Calculations on TiK2O3 in Cmcm, orthorhombic with HSE06, of the electrons alone, at long wavelengths yield a Δn of 0.155 and an index of refraction of 1.721.

Calculations on MnCo2Al3 in I4/mmm with DFT-LDA yield a formation enthalpy of -0.50 eV per atom.

With r2SCAN meta-GGA, we obtain for Ga3Au2Sc3 in Cmcm, orthorhombic an average Bader charge of Sc of 1.59 e, an average Bader charge of Au of -1.64 e and an average Bader charge of Ga of -0.49 e.

Calculations on WNBr3 in P-1, triclinic with r2SCAN+rVV10 yield a shortest W–N distance of 1.72 angstrom and a shortest W–Br distance of 2.44 angstrom.

With r2SCAN and r2SCAN+rVV10, we obtain for ordered SnSe0.25S0.75 in Pm, monoclinic (remark: signs depend on the cell's orientation) a r33 of 3.40 pm/V, a r11 of 2.42 pm/V, a r62 of 1.38 pm/V, a r21 of 1.38 pm/V, a r13 of 1.30 pm/V and a r23 of 0.62 pm/V.

Calculations on NpF3 in P6_3/mmc, hexagonal with HSE06 hybrid DFT yield a theoretical electronic band gap of 3.97 eV.

Calculations on Al2Pt2MgY in P-3m1, trigonal with r2SCAN meta-GGA yield a shear modulus μ of 42.9 GPa, a Young's modulus (Y) of 114 GPa, a Poisson ratio (ν) of 0.33, a volumetric mass density of 8.45 g/cm³, a B of 103 GPa and a universal anisotropic index of 0.54.

With r2SCAN+U, we obtain for Ca2AgNi2As3O12 in C2/c, monoclinic a formation enthalpy of -1.85 eV per atom.

Calculations on Zn3LiRbO4 in Cm, monoclinic with r2SCAN meta-GGA yield a density of states effective mass for electrons of 0.32 m₀, an effective conduction band density of states (300 K) of 4.5e+18 per cm³, a splitting between the lowest and second-lowest conduction bands of 4.02 eV, an effective hole mass of 2.1 m₀, a density-of-states mass md* for holes of 3.3 m₀ and a Nv at 300 K of 1.5e+20 per cm³.

With r2SCAN meta-GGA, we obtain for NbPdP2 in Pnma a color coordinate L* of 75, a redness (a*) of 2, a b* of 1 and a chroma C* of 2.

With r2SCAN meta-GGA, we obtain for InZnCu4 in F-43m, cubic a Cu 3d PDOS at EF (states/eV/Cu atom) of 0.13, a Zn 3d PDOS at EF (states/eV/Zn atom) of 0.010, an In 5s PDOS at EF (states/eV/In atom) of 0.073 and an In 5p PDOS at EF (states/eV/In atom) of 0.86.

Calculations on the (11-23) surface of huntite-type YAl3B4O12 (top layer O, then half a plane of O, Y (out of YO), half a plane of B, half a plane of O, half a plane of O, AlBO (out of Al2BO), O (out of 3 O) and O, from the bulk band edges) with r2SCAN meta-GGA yield a surface ionization potential (IP) of 7.48 eV.